ZrBe13 (space group Fm-3c) by r2SCAN meta-GGA => ε2^inter(3 eV) 16, ε2^inter(5 eV) 11
Ni2CuSn2 (space group P3m1) by r2SCAN meta-GGA => N(E) within ~0.2 eV of EF 0.336 states/eV per atom
monoclinic aluminum niobate (space group C2/m), N-on-O substitution (N_O), 4i site at (0.36, 0, 0.3) by r2SCAN with HSE06 band edges => 0–0 transition energy for electron capture starting from charge state 0 2.85 eV, Franck–Condon relaxation energy on electron trapping by the 0 charge state 1.12 eV, average phonon energy for electron capture in charge state 0 68 meV, lower bound on the Huang–Rhys factor S for electron capture in charge state 0 16.6, classical barrier height Eb for radiationless electron capture at defect charge 0 0.67 eV, PL peak position for radiative electron capture by the 0 charge state 1.73 eV
Cs2Rb6Te3Se (space group Fmm2) by DFT (PBEsol) => directionally averaged hole effective mass (harmonic mean) 1.966 m_0, isotropic shear modulus μ (Hill approximation) 5.37 GPa, VRH-averaged elastic modulus E 14.15 GPa, frequency of the highest optical mode at Γ in the computed cell 93.32 cm⁻¹, mixing energy relative to CsRb₃Te₂ and CsRb₃Se₂ in the P4̄m2 structure 4.182 meV atom⁻¹, polycrystalline Poisson's ratio ν (Hill average) 0.317